DFT results

formula  space group  method  remark  result
C2CaFeO6  P-1, No. 2  r²SCAN+U  -  unit cell volume 109.6 Å³; number of formula units Z 1
Ca2RhB  C2/m  r²SCAN+rVV10  -  unit cell volume 372.2 Å³; number of atoms in the cell 16; volume per atom 23.26 Å³
Pb  Fm-3m, No. 225  hybrid DFT (HSE06)  -  unit cell volume (4 atoms) 123.4 Å³
HfLa2MnO6  P2_1/c, No. 14  r²SCAN+U  -  unit cell volume 273.8 Å³; number of atoms in the cell 20
hafnon (HfO4Si)  -  MACE-MPA-0 (machine-learned potential)  -  unit cell volume (Z = 4) 264.1 Å³
La2PtNi3  R-3m  DFT (r2SCAN)  -  unit cell volume (hexagonal axes, Z = 3) 311.6 Å³
Cr2GeSiY  I4mm, No. 107  hybrid DFT (HSE06)  not the ground state; doubtful  unit cell volume (10 atoms) 181.3 Å³
Ag3FO4Te  P-43m, No. 215  DFT (r2SCAN)  -  unit cell volume 141.5 Å³; number of formula units Z 1